Calculated properties

r2SCAN meta-GGA predicts that Co7P4 [P-6m2] has an E_f of -0.40 eV per atom. DFT (PBEsol) predicts that CGe₅Si₂ [Pmm2, no. 25] has an average DOS within approximately ±0.2 eV of the Fermi level of 0.075 states/eV per atom. DD-r2SCANH+SOC predicts that Hf₂Sn₃S₁₀ [P3̄m1, no. 164] has a computed bandgap of 2.23 eV. r2SCAN meta-GGA predicts that scheelite-type KRuO₄ has a magnetization M of 0.17 μB/atom. PET-OMAD-S (machine-learned potential) gives ScAgSe₂ [R3m, no. 160] a mean atomic volume of 22.9 Å3/atom. r2SCAN meta-GGA gives Ru with V in solid solution a concentration coefficient of the stacking fault energy (SFE) of -10.584 mJ/m² per at.%, a stacking fault energy of the pure metal of 702.062 mJ/m² and a volume change per dissolved impurity atom of -0.436 Å³. r2SCAN meta-GGA gives AlAm₃O₅ [I4/mcm, no. 140] an E_f of -3.06 eV per atom. r2SCAN meta-GGA predicts that gamma-AlH₃ has a C44 of 19.5 GPa, a C55 of 30.7 GPa and a C66 of 36.3 GPa.